DFT results

According to DFT-HSE06, holes trapped by the film itself in amorphous La2Hf2O7 (mean over sites) (remark: this method failed its lab check; a learned potential made the glass) has a double donor level (2+/+) above Ev of 1.61 eV, a double donor level (2+/+) below Ec of 3.72 eV, a donor level (+/0) above Ev of 0.78 eV, a donor level (+/0) below Ec of 4.55 eV, a transition level (2+/0) above Ev of 1.20 eV and a transition level (2+/0) below Ec of 4.14 eV.
According to r2SCAN+rVV10 with HSE06 band edges, S substituting for F (S_F) in tritin octafluoride (P2_1/c) (Wyck. 4e, frac. coords [0.31, 0.04, 0.14]) has an acceptor level (0/-) above Ev of 1.68 eV and an acceptor level (0/-) below Ec of 2.82 eV.